Computed values

compound  symmetry  method  cell volume [Å³]  number of formula units Z
Ba2CaGaO  P4/mmm  HSE06  145.6  1